First-principles data

[PBE+U] MgO12V7 in P1, #1 (remark: another spin order may be lower): magnetic moment per formula unit = 3.0 μB